orthorhombic In4SnSe7 (Pmn21) / r2SCAN+rVV10 / me*[010]: 0.52 m₀ / me* along c: 0.75 m₀ / conduction-band effective mass along a: 2.3 m₀
cubic IrNi3 (Pm-3m) / GGA-PBEsol / ΔHf: 0.05 eV/atom
monoclinic TiSn9O20 (C2/m), negative charge carriers (e⁻) / r2SCAN + SOC / Seebeck coefficient at 300 K and a carrier concentration of 1e+18 cm⁻³: -324 uV/K / Seebeck coefficient at 300 K and a carrier concentration of 1e+19 cm⁻³: -144 uV/K / Seebeck coefficient at 300 K and a carrier concentration of 1e+20 cm⁻³: -39 uV/K
monoclinic CuMg2V2O8 (P21/c), (10-1) surface, O termination above O and O, from the bulk band edges / HSE / CBM depth below vacuum: 5.00 eV
NbAu2(10-10)/IGZO(11-20) / r2SCAN+rVV10 (remark: this method failed a lab check: work of separation) / separation work: 2.98 J/m^2
triclinic KAgAuBr6 (P1) / r2SCAN+rVV10 / E_above_hull: 77 meV/atom / energy of cohesion: 2.45 eV/atom / ρ: 4.68 g cm⁻³ / E_form (SOC): -0.582 eV/atom
monoclinic ZrSnO4 (C2/c), holes in the valence band / r2SCAN + SOC / Seebeck coefficient at 900 K and a carrier concentration of 1e+18 cm⁻³: 873 uV/K / Seebeck coefficient at 900 K and a carrier concentration of 1e+19 cm⁻³: 675 uV/K / Seebeck coefficient at 900 K and a carrier concentration of 1e+20 cm⁻³: 478 uV/K / Seebeck coefficient at 900 K and a carrier concentration of 1e+21 cm⁻³: 287 uV/K
pyrochlore Y2Ti2O7 / PBEsol, harmonic, on the crystal relaxed again in that / NAC-corrected ω_max at Γ: 772 cm-1
orthorhombic ScAu2Sn (Cmcm) / r²SCAN / ΔHf: -0.59 eV/atom
tetragonal Na4PbS4 (P-421c) / r2SCAN shifted to the HSE06 gap / refractive index extrapolated to infinite wavelength: 2.16 / high-frequency relative permittivity: 4.67 / refractive index n (λ = 589 nm): 2.38 / birefringence Δn at long wavelengths: 0.009 / double refraction for 589 nm light: 0.060 / absorption threshold for vertical transitions at α = 1 μm⁻¹: 2.47 eV
rhombohedral MgGa2Te2S2 (R-3m) / r2SCAN+rVV10 / average volume per atom: 25.9 Å3/atom
K2PuTa2O7 (I4/mmm) / r2SCAN+U / total magnetic moment per atom: 0.00 Bohr magnetons per atom
monoclinic C5H3Ag2N3O5 (P21/c) / r2SCAN+rVV10 / E_above_hull: 451 meV/atom / energy of cohesion: 4.73 eV/atom / ρ: 3.48 g cm⁻³
monoclinic SbTeSe3 (P21/m) / GGA-PBEsol / minimum optical phonon frequency ω_min at the Γ point (imaginary modes negative): -50.10 cm-1 / reflectivity at 589 nm: 47.73 % / refractive index n (λ = 589 nm): 3.519 / 589 nm extinction coefficient: 2.550 / refractive index n (λ = 193 nm): 1.069 / 193 nm extinction coefficient: 1.577
monoclinic Na3VCl6 (C2) / HSE / calculated minimum direct band gap: 3.08 eV
ThPtPb (F-43m) / HSE / calculated minimum direct band gap: 0.51 eV / calculated energy gap including spin-orbit interaction: 0.34 eV / calculated minimum vertical band gap in the presence of SOC: 0.34 eV
hexagonal Sr6ZnBi2 (P-62m), (10-10) surface, film 22.9 angstroms in thickness / BEEF-vdW (remark: doubtful) / electronic DOS in a window of about ±0.2 eV centered on the Fermi energy: 0.552 states/eV per atom
PtHg, (110) surface slab, ≈8 Å thick, Hg → Cd substitution at the outermost Hg sites / r²SCAN / electronic DOS in a window of about ±0.2 eV centered on the Fermi energy: 0.307 states/eV per atom
monoclinic Pd5Si2 (C2/c), P = 4 GPa / GGA-PBEsol / electronic DOS in a window of about ±0.4 eV centered on the Fermi energy: 0.325 states/eV per atom
MgWRu2 (P4/mmm) / GGA-PBEsol / ΔHf: -0.07 eV/atom
orthorhombic Ti13Si3 (Pmm2), neutral point defect V_Ti (site 7 of 9), silicon-rich, 32 atoms/cell / HSE (remark: doubtful: it includes the strain energy of another functional's geometry) / E_f: 1.24 eV
monoclinic La4PtPTe2 (P2/m) / r2SCAN+rVV10 (remark: metallic, and in good metals electrons carry most of the heat) / K/G: 2.34 / longitudinal sound velocity: 3.78 km s⁻¹ / shear sound velocity: 1.97 km s⁻¹ / mean sound speed: 2.21 km s⁻¹ / Debye temperature: 210 K / κ_min: 0.44 W/(m K)
tetragonal MgLaYAl (P4/nmm) / vdW-DF2 / average volume per atom: 28.5 Å3/atom
monoclinic Sr4Cu2O7 (P21/c), point defect La_Sr, defect on 4e at 0.29, 0.22, 0.21, at the chemical potentials of the phases the host would decompose to / r2SCAN with HSE06 band edges (remark: further charges may be stable) / formation energy E_f of the defect with charge +1 for a Fermi level at the top of the valence band: -1.41 eV
I-42d ZnSiAs2(110) on P-4m2 Si3Ge(112) [diamond structure (110)] / r2SCAN+rVV10 with HSE06 band edges / Ev(ZnSiAs2) - Ev(Si3Ge): -0.329 eV / Ec(ZnSiAs2) - Ec(Si3Ge): 0.539 eV
Cd2SnO4 (Pbam), on the r2SCAN structure / r2SCAN0 / calculated bandgap energy: 3.13 eV
orthorhombic ZrMoGa (Imma) / r²SCAN / N(EF): 0.73 per eV per atom
monoclinic BiMnGeO5 (C2/c) / HSE / calculated minimum direct band gap: 3.05 eV / calculated energy gap including spin-orbit interaction: 3.02 eV
trigonal Ac2S2Te (P-3m1), (11-20) surface, film 9.7 angstroms in thickness / TASK / surface ionization energy: 4.39 eV
monoclinic Sc2NiPtAs2 (Pm) / r²SCAN / mean Bader effective charge QB of Sc: 1.61 e / mean Bader effective charge QB of Ni: -0.57 e / mean Bader effective charge QB of Pt: -1.21 e / mean Bader effective charge QB of As: -0.72 e
RbLi6IrO6 (R-3m) / r²SCAN / DOS effective mass md* of the conduction band: 13 m₀ / effective DOS Nc (T = 300 K): 1.2e+21 cm⁻³ / energy of the next same-spin conduction band above the lowest conduction band: 0.00 eV / hole eff. mass: 11 m₀ / density-of-states mass md* for holes: 11 m₀ / Nv at 300 K: 8.8e+20 cm⁻³
monoclinic C7H7MnN7O (Cc) / r2SCAN+rVV10 / ΔHf: -0.03 eV/atom